crystal & symmetry & system & method & remark & E$_{form}$ [eV] \\
\hline
K3ClI2 & C2/m & neutral Cl vacancy, under +2.4% of biaxial strain in the (11-20) plane (on the ordered crystal's own axes), 24-atom cell, from the pure elements & LDA & - & 4.72 \\
chalcopyrite magnesium silicon nitride & - & neutral native nitrogen interstitial, relative to the pure elements, supercell of 32 atoms & PBEsol & - & 4.01 \\
Al$_{3}$GaIn$_{2}$P$_{6}$ & Cm, No. 8 & neutral aluminum monovacancy (site 1 of 2), relative to the pure elements, supercell of 36 atoms & PBE & - & 4.90 \\
ScLuSi$_{2}$O$_{7}$ & C2, No. 5 & neutral fluorine interstitial defect, relative to the pure elements, supercell of 33 atoms & SevenNet-0 (machine-learned potential) & - & -0.98 \\
Si$_{2}$CGe & P3m1, No. 156 & neutral hydrogen interstitial defect, relative to the pure elements, supercell of 32 atoms & PBE & doubtful: it includes the strain energy of another functional's geometry & 0.64 \\
WS2 & P63/mmc & neutral W vacancy, 24-atom cell, S-rich & MS2 & doubtful: it includes the strain energy of another functional's geometry & 4.00 \\
SnCu$_{3}$ & P6$_{3}$/mmc, No. 194 & neutral copper-on-tin antisite, 24-atom cell, Cu-rich growth conditions & PET-MAD-S 1.6 (machine-learned potential) & - & 0.41 \\
C16 NiZr$_{2}$ & - & neutral carbon interstitial defect, 24-atom cell, Ni-rich growth conditions & PET-OMat-S (machine-learned potential) & - & 0.13 \\
FeB-type HfSi & Pnma & neutral Si-on-Hf antisite, 32-atom cell, Si-rich & PET-OMAD-S (machine-learned potential) & - & 1.77 \\
TiHfN$_{2}$ & P2/m, No. 10 & neutral titanium monovacancy (site 2 of 2), relative to the pure elements, supercell of 24 atoms & PBEsol & doubtful: it includes the strain energy of another functional's geometry & 2.88 \\
Si$_{5}$C$_{4}$Ge & Cm, No. 8 & neutral hydrogen interstitial defect, relative to the pure elements, supercell of 30 atoms & PBEsol & doubtful: it includes the strain energy of another functional's geometry & 0.56 \\
PtRh & R$\bar{3}$m, No. 166 & neutral oxygen interstitial defect, 32-atom cell, Pt-rich growth conditions & optB88-vdW & doubtful: it includes the strain energy of another functional's geometry & 2.68 \\